Computed values

SrGa2Se2S2 [Cccm], at T = 300 K by r2SCAN+rVV10 => lattice thermal conductivity (a) 4.7 W/(m K), lattice thermal conductivity (b) 2.4 W/(m K), lattice thermal conductivity (c) 2.3 W/(m K)
CsIn7S9 [Pmmn], at T = 300 K by r2SCAN+rVV10 => lattice thermal conductivity (a) 2.1 W/(m K), lattice thermal conductivity (b) 0.57 W/(m K), lattice thermal conductivity (c) 0.92 W/(m K)
Zn5Se4S [R3m], at 300 K by r2SCAN => lattice thermal conductivity (a) 16 W/(m K), lattice thermal conductivity (b) 16 W/(m K), lattice thermal conductivity (c) 13 W/(m K)
Ni2HfGeO6 [R3], at 300 K by r2SCAN+U => lattice thermal conductivity 12 W/(m K), isotopically pure lattice thermal conductivity 12 W/(m K), lattice thermal conductivity in 100 nm grains 5.7 W/(m K), lattice thermal diffusivity 3.8 mm²/s, isochoric heat capacity 3.04 MJ/(m³ K), heat capacity weighted anharmonic linewidth percent of frequency 1.6